Simulation summary

## Al4 P4 S1 Zn1 (R3m, #160)
r²SCAN results
unit cell volume (hexagonal axes, 30 atoms): 611.3 Å³

## CdZn3Se2Te2 (Pmm2)
PBEsol results
volume of the conventional unit cell: 212.0 Å³
number of formula units Z: 1

## MnFe8Ni3 (Pmmm)
MS1 results
cell volume V: 138.8 Å³
number of formula units Z: 1

## ordered NbAs$_{1.5}$P$_{0.5}$ (Cm, #8)
PET-OMAD-S (machine-learned potential) results
unit cell volume (12 atoms): 207.5 Å³